DFT results

| Compound | Space group | Case | Functional | Remark | Result |
|---|---|---|---|---|---|
| Y2IrSi | Amm2, No. 38 | -1% [001] uniaxial strain | AM05 | - | density of states within about 0.2 eV of the Fermi level 0.714 states/eV per atom; mean Fermi velocity 3.093 10⁵ m/s |
| CaYFe2O5 | P4/mmm, No. 123 | lattice fixed to that of BaYFe2O5 | HSE06 | - | density of states within about 0.2 eV of the Fermi level 0.061 states/eV per atom; spin polarisation near the Fermi level -100 %; largest spin moment on one atom 3.941 μB |
| InAg6Al | P4/mmm, No. 123 | - | HSE12s | - | density of states within about 0.2 eV of the Fermi level 0.224 states/eV per atom |
| PdAuAgIn | Pmmm | on the lattice of PdAuCuIn | HSE06 | - | density of states within about 0.2 eV of the Fermi level 0.307 states/eV per atom; mean Fermi velocity 9.206 10⁵ m/s |
| HfAu2 | I4/mmm, No. 139 | - | BEEF-vdW | - | density of states within about 0.2 eV of the Fermi level 0.556 states/eV per atom; mean Fermi velocity 2.914 10⁵ m/s |
| CeNi | Pm-3m, No. 221 | - | PBEsol | - | density of states within about 0.2 eV of the Fermi level 2.648 states/eV per atom; mean Fermi velocity 1.866 10⁵ m/s; shear modulus (Hill average) 4.40 GPa; Young's modulus (Hill average) 12.98 GPa; energy relative to the Cmcm structure 92.92 meV/atom; Poisson's ratio (Hill average) 0.476 |
| W2Si3C5 | Imm2, No. 44 | -1.5% [010] uniaxial strain | PBEsol | - | density of states within about 0.2 eV of the Fermi level 0.413 states/eV per atom; energy relative to the unstrained cell 2.459 meV/atom; uniaxial stress, positive in tension -4.237 GPa |
| La6LuScO2 | Fm-3m, No. 225 | - | rev-vdW-DF2 | - | density of states within about 0.2 eV of the Fermi level 0.886 states/eV per atom |
| TaW2CN2 | Amm2, No. 38 | - | PBEsol | - | density of states within about 0.2 eV of the Fermi level 0.332 states/eV per atom; shear modulus (Hill average) 235.5 GPa; Young's modulus (Hill average) 587.3 GPa; Drude plasma energy (mean over directions) 4.273 eV; resistivity times mean free path, ρλ (mean over directions) 13.08 10⁻¹⁶ Ω m²; Poisson's ratio (Hill average) 0.247 |
| TaNi2Al | Fm-3m | - | r2SCAN | - | density of states within about 0.2 eV of the Fermi level 0.551 states/eV per atom; mean Fermi velocity 3.737 10⁵ m/s; Drude plasma energy (mean over directions) 4.199 eV; resistivity times mean free path, ρλ (mean over directions) 12.01 10⁻¹⁶ Ω m² |
| Cd3PtGa3Ge2 | P-62m | - | LAK | doubtful | density of states within about 0.2 eV of the Fermi level 0.377 states/eV per atom |
| Fe2Ni3Ag | P4/mmm, No. 123 | - | MS1 | - | density of states within about 0.2 eV of the Fermi level 0.705 states/eV per atom; spin polarisation near the Fermi level -58.69 %; largest spin moment on one atom 2.883 μB |